{"compound": "MgNi3Fe5Cr3O16", "space_group": "Cm", "method": "DFT-r2SCAN", "calculated electronic band gap [eV]": 0.91}